crystal & space group & case & theory & remark & result \\
\hline
MgPb3SnTe5 & R3m & R3m order with 21% unlike pairs & r²SCAN & - & density 7.128 g/cc; average nearest-neighbor distance 3.167 Å; a-axis length 4.514 Å; cell length c 111.1 Å \\
SrZn₂GaSi & I4mm, #107 & - & r²SCAN & - & volume-normalized absorption cross section of a small nanosphere in water (400–700 nm) 11 μm²/μm³; volume-normalized absorption cross section of a small nanosphere in water (700–1350 nm) 7.7 μm²/μm³ \\
Ca₂RhCu & P2₁/m, #11 & - & r²SCAN & - & density of states at the Fermi energy 0.39 per eV per atom \\
Cr2IrB2 & Cmcm & 193Ir Mössbauer spectrum & r²SCAN & - & Ir isomer shift δ (vs. Ir metal) 0.39 mm/s \\
CaLu₂O₄ & Pnma, #62 & interstitial chlorine atom & r²SCAN & with one O atom pushed out of its site & ΔV_rel(Cl_i) 23.8 Å³ \\
Ga2AlSb3 & I-4m2 & - & HSE06 + spin-orbit coupling & - & undoped conductivity σ divided by scattering time τ at 600 K 0.00044 ×10¹⁸ per Ω m s; undoped conductivity σ divided by scattering time τ at 900 K 0.022 ×10¹⁸ per Ω m s \\
CaSn₂Ge & P4/mmm, #123 & - & r²SCAN & - & lightness (L*) 93; CIELAB red-green coordinate a* -1; b* coordinate in CIELAB colour space 1; chroma in the CIE L*a*b* colour space 1 \\
FeCr₂IrO₈ & Cmmm, #65 & - & r2SCAN+U & - & net magnetization 0.1 μB per atom \\